Calculated properties

## CaSc4Pd5 in P4/mmm
r²SCAN results
cell volume V (Z = 1): 186.3 Å³

## HfRhGa2 in Cmcm
r²SCAN results
cell volume (16 atoms): 258.7 Å³
volume per atom: 16.17 Å³

## Hf2TaVS4Se4 in C2/m, no. 12
r2SCAN+D3(BJ) results
cell volume (24 atoms): 534.6 Å³
volume per atom: 22.27 Å³

## Na2Ca6Mn8H3Si15BO45 in P1, no. 1
r2SCAN+U results
unit-cell volume: 916.0 Å³
number of formula units Z: 1
volume per atom: 11.45 Å³

## elpasolite Cs2KGaF6
HSE06 results
volume of the conventional unit cell: 745.0 Å³
number of atoms in the cell: 40

## fcc Ir
LDA results
volume of the unit cell (4 atoms): 55.53 Å³

## Pt4CoAl5 in P4/mmm, no. 123
SevenNet-0 (machine-learned potential) results
volume of the conventional unit cell: 140.5 Å³
number of formula units Z: 1
volume per atom: 14.05 Å³

## Al3Cu4 in I4/mmm
r²SCAN results
unit cell volume (14 atoms): 179.1 Å³